## intermetallic Ta$_2$Mn$_3$Al [P4/mmm, tetragonal], ε$_{biax}$ = -2.4% in the (110) plane
MACE-MPA-0 (machine-learned potential) results
V/N: 13.5 Å^3/atom

## MgB4O7 [Pmn21]
r2SCAN+rVV10 results
V/N: 8.1 Å^3/atom